[HSE06 hybrid DFT] cubic ruthenium diselenide, As replacing Se: (0/-) defect level above the top of the valence band = 0.49 eV, (0/-) defect level below the bottom of the conduction band = 0.77 eV
[r2SCAN+rVV10 with HSE06 band edges] Cu2CdSiTe2Se2 [Fmm2], N replacing Te: (0/-) defect level above the top of the valence band = 0.04 eV, (0/-) defect level below the bottom of the conduction band = 1.14 eV